Simulation summary

CrMn6SnN2 (space group P4/mmm) | r2SCAN | reflectivity at 450 nm 45 % | reflectivity at 550 nm 50 % | reflectivity at 633 nm 51 % | reflectivity at 650 nm 51 %
simple hexagonal elemental tin | r2SCAN | DOS at EF 0.47 per eV per atom
maslovite (BiPtTe), (110) surface plane, outermost layer Bi, subsurface BiPt₂Te | r2SCAN+rVV10 | WF 4.26 eV
PbIn2NpBr8 (space group P2/m) | r2SCAN+rVV10 | hull distance 129 meV/atom | cohesive energy of the solid 3.24 eV/atom | density ρ 4.91 g/cm³ | formation energy per atom including spin-orbit coupling -1.113 eV/atom